With r2SCAN0, we obtain for CuInTe2 (copper indium telluride) (I-42d) a unit cell volume (16 atoms) of 481.6 Å³.

Calculations on Ti2MoWGe4Si4 (C222) with HSE06 yield a unit cell volume (24 atoms) of 347.2 Å³.

With r²SCAN, we obtain for Ba4MgSb3O12 (Im-3m) a cell volume (40 atoms) of 564.4 Å³.

Calculations on Au2C (P6_3/mmc) with r²SCAN yield a unit cell volume of 87.38 Å³ and a number of atoms in the cell of 6.

Calculations on montebrasite (LiAl(PO4)(OH)) with r²SCAN yield a unit-cell volume of 160.7 Å³, a number of atoms in the cell of 18 and a volume per atom of 8.930 Å³.

With r²SCAN, we obtain for CaDyTiTaO4N2 (Pc) a cell volume (Z = 2) of 236.4 Å³.

Calculations on CaCuAs (P6_3/mmc) with GGA-PBEsol yield a unit cell volume of 116.4 Å³, a number of atoms in the cell of 6 and a volume per atom of 19.39 Å³.

With vdW-DF2, we obtain for K2MgGeSe4 (I-42m) a cell volume (16 atoms) of 473.4 Å³.

Calculations on γ-germanium telluride (Pnma) with rev-vdW-DF2 yield a cell volume (8 atoms) of 215.9 Å³ and a volume per atom of 26.99 Å³.

With PET-OMat-S (machine-learned potential), we obtain for Pb2GeSeTe2 (Imm2) a volume of the unit cell (12 atoms) of 378.6 Å³ and a volume per atom of 31.55 Å³.

Calculations on Lu2Ir3Ga (R-3m) with PET-OMat-S (machine-learned potential) yield a unit cell volume (hexagonal axes) of 316.5 Å³ and a number of formula units Z of 3.

With PBE+D3(BJ), we obtain for W3MoSe8 (P-6m2) a conventional cell volume (12 atoms) of 238.0 Å³ and a volume per atom of 19.84 Å³.

Calculations on AlCr3RhO12 (R-3) with r2SCAN+U yield a volume of the conventional unit cell (hexagonal axes) of 1440 Å³ and a number of formula units Z of 6.

With HSEsol, we obtain for In4N3Sb (R3m) a volume of the conventional unit cell (hexagonal axes) of 457.4 Å³ and a number of atoms in the cell of 24.

With r2SCAN+D3(BJ)-ATM, we obtain for kotulskite (palladium monotelluride) (P6_3/mmc) a cell volume V (4 atoms) of 85.87 Å³ and a volume per atom of 21.47 Å³.

With r²SCAN, we obtain for PbSiF6 (lead fluorosilicate) (Fm-3m) a cell volume V of 570.9 Å³ and a number of atoms in the cell of 32.

Calculations on W3Li2 (I4/mmm) with r2SCAN+D3(BJ) yield a volume of the unit cell of 152.0 Å³ and a number of atoms in the cell of 10.

With MACE-MPA-0 (machine-learned potential), we obtain for Ba2ZrTiO6 (P4mm) a unit cell volume of 144.7 Å³ and a number of atoms in the cell of 10.

Calculations on In2Al5As4Bi3 (R3m) with PET-OMat-S (machine-learned potential) yield a cell volume (hexagonal axes, 42 atoms) of 1225 Å³ and a volume per atom of 29.18 Å³.

Calculations on W2Mo3S3Se7 (Cm) with rVV10 yield a unit cell volume of 615.6 Å³ and a number of atoms in the cell of 30.

With r²SCAN, we obtain for double perovskite cesium sodium bismuth chloride a unit cell volume (Z = 4) of 1286 Å³.

Calculations on Be2PdBr6 (P21/c) with optB86b-vdW yield a volume of the conventional unit cell (Z = 2) of 472.0 Å³.

With r²SCAN, we obtain for CaCu2TiO4 (P2/c) a unit cell volume (Z = 2) of 208.3 Å³.

Calculations on NbFeAl (Amm2) with r²SCAN yield a unit cell volume of 348.5 Å³ and a number of formula units Z of 8.